Q: What does r2SCAN with independent particles and HSE06's gap give for TcSr₂LiO₆ (space group I4/m)?
A: The ε∞ (IPA) is 6.15, the difference in optical absorption threshold between polarizations is 0.11 eV, the theoretical maximum solar cell efficiency for a film 500 nm thick is 10.6 % and the absorption coefficient at 589 nm is 0.00 per μm.

Task: estimate the r2SCAN with spin-orbit coupling result for Na2HgSn (space group Cmcm).
Answer: E_inv (r2SCAN, negative for inverted bands) -0.47 eV